First-principles data

crystal & space group & system & method & remark & result \\
\hline
Hg2AsO4F & C2/c, No. 15 & F vacancy & DD-RSH-CAM & - & transition level ε(1+/0) measured from the VBM 3.72 eV; transition level ε(1+/0) measured down from the CBM 0.03 eV \\
CdZnSe2 & P-4m2 & Se vacancy & DD-RSH-CAM & further charges may be stable & transition level ε(2+/0) measured from the VBM 1.30 eV; transition level ε(2+/0) measured down from the CBM 1.08 eV \\
amorphous Zr18.18Al18.18O63.64 & - & Zr-site Ce, mean over sites & hybrid DFT (HSE06) & this method failed its lab check; a learned potential made the glass & transition level ε(0/1-) measured from the VBM 2.94 eV; transition level ε(0/1-) measured down from the CBM 2.33 eV \\
CdAg2SiTe2Se2 & C2, No. 5 & H at an interstitial site & hybrid DFT (HSE06) & - & transition level ε(1+/1-) measured from the VBM 0.77 eV; transition level ε(1+/1-) measured down from the CBM 0.56 eV \\
β-Si3N4 & - & C at an interstitial site & r²SCAN with HSE06 band edges & - & transition level ε(1+/0) measured from the VBM 2.30 eV; transition level ε(1+/0) measured down from the CBM 3.47 eV \\
2H-WS2 & P63/mmc & interstitial H & hybrid DFT (HSE06) & - & transition level ε(1+/0) measured from the VBM 1.08 eV; transition level ε(1+/0) measured down from the CBM 0.50 eV; transition level ε(0/1-) measured from the VBM 1.27 eV; transition level ε(0/1-) measured down from the CBM 0.32 eV \\
Cu8SiSe6 & Pmn21 & F on Se's site, site 2a at 0 0.5 0.61 & hybrid DFT (HSE06) & By its imaginary polar vibration the perfect crystal would distort at 0 K, and these numbers are for the undistorted form & transition level ε(1+/0) measured from the VBM 1.29 eV; transition level ε(1+/0) measured down from the CBM 0.00 eV \\
Hf3Ba4O10 & I4/mmm, No. 139 & H at an interstitial site & r²SCAN with HSE06 band edges & - & transition level ε(1+/1-) measured from the VBM 3.25 eV; transition level ε(1+/1-) measured down from the CBM 1.94 eV \\
cubic ZnSe & - & Zn self-interstitial & r²SCAN with HSE06 band edges & further charges may be stable & transition level ε(2+/0) measured from the VBM 1.92 eV; transition level ε(2+/0) measured down from the CBM 0.50 eV \\
X2-Y2SiO5 & C2/c, No. 15 & O vacancy, site 8f at 0.09 0.5 0.14 & r²SCAN with HSE06 band edges & further charges may be stable & transition level ε(2+/0) measured from the VBM 3.62 eV; transition level ε(2+/0) measured down from the CBM 2.89 eV; transition level ε(0/1-) measured from the VBM 6.05 eV; transition level ε(0/1-) measured down from the CBM 0.46 eV; transition level ε(1-/2-) measured from the VBM 6.46 eV; transition level ε(1-/2-) measured down from the CBM 0.05 eV \\
ordered Cd0.5Zn0.5S & Pna21, No. 33 & Cd vacancy & hybrid DFT (HSE06) & - & transition level ε(2+/0) measured from the VBM 0.79 eV; transition level ε(2+/0) measured down from the CBM 1.89 eV; transition level ε(0/2-) measured from the VBM 1.07 eV; transition level ε(0/2-) measured down from the CBM 1.62 eV \\
LiGeBO4 & I-4, No. 82 & O vacancy & r²SCAN with HSE06 band edges & further charges may be stable & transition level ε(2+/1+) measured from the VBM 2.58 eV; transition level ε(2+/1+) measured down from the CBM 4.20 eV; transition level ε(1+/0) measured from the VBM 2.84 eV; transition level ε(1+/0) measured down from the CBM 3.94 eV \\